First-principles data

[r²SCAN] Ba6Pd2PtAg (R3, rhombohedral): convex hull distance ΔE_hull = 53 meV atom⁻¹, cohesive energy (E_coh) = 3.37 eV/atom, D(EF) = 0.64 per eV per atom, bare electronic specific heat coefficient γ = 15.2 mJ/(mol K²), crystal density = 5.37 g/cm³, formation energy E_f calculated with spin–orbit coupling (SOC) = -0.453 eV/atom
[r²SCAN] LaPd2ZnGa (I-4m2): convex hull distance ΔE_hull = 55 meV atom⁻¹, cohesive energy (E_coh) = 4.02 eV/atom, D(EF) = 0.54 per eV per atom, bare electronic specific heat coefficient γ = 6.40 mJ/(mol K²), crystal density = 8.21 g/cm³